We ran r2SCAN+rVV10 on non-crystalline Ta2O5-TiO2-PbO (molar ratio 33.3:46.7:20) (remark: a learned potential made the glass) and found that its constant-volume specific heat (harmonic approximation, 100 K) is 0.146 J/(g K), its constant-volume specific heat (harmonic approximation, 150 K) is 0.213 J/(g K), its constant-volume specific heat (harmonic approximation, 200 K) is 0.266 J/(g K), its constant-volume specific heat (harmonic approximation, 250 K) is 0.305 J/(g K), its constant-volume specific heat (harmonic approximation, 300 K) is 0.335 J/(g K) and its constant-volume specific heat (harmonic approximation, 400 K) is 0.374 J/(g K).
We ran r2SCAN+rVV10 on amorphous Hf57Sr43 oxide (remark: a learned potential made the glass) and found that its constant-volume specific heat (harmonic approximation, 500 K) is 0.356 J/(g K) and its constant-volume specific heat (harmonic approximation, 600 K) is 0.365 J/(g K).
We ran r2SCAN on amorphous W59Mo31B10 (remark: a learned potential made the glass; some cells are partly ordered) and found that its constant-volume specific heat (harmonic approximation, 100 K) is 0.111 J/(g K), its constant-volume specific heat (harmonic approximation, 150 K) is 0.137 J/(g K), its constant-volume specific heat (harmonic approximation, 200 K) is 0.151 J/(g K), its constant-volume specific heat (harmonic approximation, 250 K) is 0.159 J/(g K), its constant-volume specific heat (harmonic approximation, 300 K) is 0.164 J/(g K) and its constant-volume specific heat (harmonic approximation, 400 K) is 0.170 J/(g K).
When non-crystalline SnO2-Ga2O3-In2O3 (16.3 mol% Ga2O3 and 14.4 mol% In2O3, balance SnO2) is calculated with r2SCAN+rVV10 (remark: a learned potential made the glass), the constant-volume specific heat (harmonic approximation, 500 K) is 0.460 J/(g K) and the constant-volume specific heat (harmonic approximation, 600 K) is 0.475 J/(g K).
We ran r2SCAN+rVV10 on amorphous Hf79Zr15Ba6 oxide (remark: a learned potential made the glass) and found that its constant-volume specific heat (harmonic approximation, 500 K) is 0.339 J/(g K) and its constant-volume specific heat (harmonic approximation, 600 K) is 0.350 J/(g K).
We ran r2SCAN+rVV10 on non-crystalline Si (2.378 g/cm3) (remark: a learned potential made the glass) and found that its constant-volume specific heat (harmonic approximation, 100 K) is 0.289 J/(g K), its constant-volume specific heat (harmonic approximation, 150 K) is 0.452 J/(g K), its constant-volume specific heat (harmonic approximation, 200 K) is 0.575 J/(g K), its constant-volume specific heat (harmonic approximation, 250 K) is 0.658 J/(g K), its constant-volume specific heat (harmonic approximation, 300 K) is 0.715 J/(g K) and its constant-volume specific heat (harmonic approximation, 400 K) is 0.782 J/(g K).
We ran r2SCAN+rVV10 on non-crystalline Si0.8N0.2 (2.373 g/cm3) (remark: a learned potential made the glass) and found that its constant-volume specific heat (harmonic approximation, 100 K) is 0.265 J/(g K), its constant-volume specific heat (harmonic approximation, 150 K) is 0.433 J/(g K), its constant-volume specific heat (harmonic approximation, 200 K) is 0.563 J/(g K), its constant-volume specific heat (harmonic approximation, 250 K) is 0.658 J/(g K), its constant-volume specific heat (harmonic approximation, 300 K) is 0.727 J/(g K) and its constant-volume specific heat (harmonic approximation, 400 K) is 0.817 J/(g K).
When non-crystalline TiO2-Nb2O5-HfO2 (molar ratio 76.2:10.5:13.3) is calculated with r2SCAN+rVV10 (remark: a learned potential made the glass), the constant-volume specific heat (harmonic approximation, 500 K) is 0.642 J/(g K) and the constant-volume specific heat (harmonic approximation, 600 K) is 0.667 J/(g K).